Compound & Space group & Method & net spin magnetisation including spin-orbit coupling [μB per formula unit] \\
\hline
La$_4$PtSi$_3$ & Pmm2 & r²SCAN & 1.12 \\
Cs$_4$RbPu$_3$O$_{12}$ & I4/mmm & r²SCAN & 2.80 \\
TaCo$_4$B$_2$ & Cmmm & r²SCAN & 5.38 \\
Tl$_3$Pb$_2$Br$_8$ & C2/m & r2SCAN+rVV10 & 0.96 \\
V3IBr7 & Cm & r2SCAN+U+rVV10 & 7.00 \\
Cs$_2$AcPu$_3$O$_{12}$ & C2/m & r2SCAN+U & 4.74 \\
Ti$_5$Sn$_4$ & P6$_3$/mcm & r²SCAN & 0.83 \\
Sc5Zn2Te & I4/mcm & r²SCAN & 1.40 \\